| formula | space group | functional | result |
|---|---|---|---|
| SrEuSi2N4 | I-4 | r2SCAN meta-GGA | unit-cell volume (Z = 2) 208.5 Å³ |
| rhombohedral MgPbS2 | R-3m | r2SCAN meta-GGA | conventional cell volume (hexagonal axes) 264.5 Å³; number of atoms in the cell 12 |
| rhombohedral Pt3Na4O8 | R-3m | r2SCAN meta-GGA | unit cell volume (hexagonal axes) 567.0 Å³; number of atoms in the cell 45 |
| tetragonal Al2NiPt | I-4m2 | r2SCAN meta-GGA | unit-cell volume (8 atoms) 105.6 Å³ |
| TmNiSb | F-43m | r2SCAN meta-GGA | conventional cell volume (Z = 4) 249.4 Å³; volume per atom 20.78 Å³ |
| rhombohedral GaNi2PtSc4 | R-3m | SCAN+rVV10 | unit cell volume (hexagonal axes) 399.9 Å³; number of atoms in the cell 24 |
| TiPb2S3Se3 | P3m1 | vdW-DF3-opt1 | unit cell volume 208.7 Å³; number of atoms in the cell 9 |
| monoclinic Pt2ThLu | P2_1/m | r2SCAN meta-GGA | volume of the unit cell 181.0 Å³; number of formula units Z 2 |
| orthorhombic AlGaCuRh | Cmme | r2SCAN meta-GGA | volume of the unit cell (Z = 4) 211.8 Å³ |
| rhombohedral AlY3O6 | R3 | r2SCAN meta-GGA | volume of the unit cell (hexagonal axes, 30 atoms) 378.4 Å³ |
| cubic Pd2ZrMg | Fm-3m | mBEEF | unit cell volume (Z = 4) 273.6 Å³ |
| cubic InLu2Li | Fm-3m | r2SCAN meta-GGA | unit cell volume (Z = 4) 383.2 Å³ |
| Be3CdZn3Se7 | R3m | PET-OMAD-S (machine-learned potential) | volume of the conventional unit cell (hexagonal axes, Z = 3) 870.9 Å³ |
| tetragonal Nb4TaSe4 | I4/m | DFT (PBEsol) | conventional cell volume 329.6 Å³; number of formula units Z 2 |
| AgSbO(SeO3)2 | Cmcm | r²SCAN+rVV10 | conventional cell volume (Z = 4) 597.5 Å³ |
| rhombohedral ZnAu2PdY4 | R-3m | HISS+SOC | cell volume (hexagonal axes, Z = 3) 544.3 Å³; volume per atom 22.68 Å³ |